Within DFT (r2SCAN), LaY2Co4Pb2 [C2/m] is found to have a heat of formation of -0.2 eV per atom.

Within MS-B86bl, LiAg3I4 [I-42m, No. 121] (remark: doubtful: it includes the strain energy of another functional's geometry) is found to have a heat of formation of -0.5 eV per atom.